Computed values

According to r²SCAN+rVV10, Ra2NpS6 (space group P42/nmc) has an electron mass (in the ab plane) of 2.5 m_e.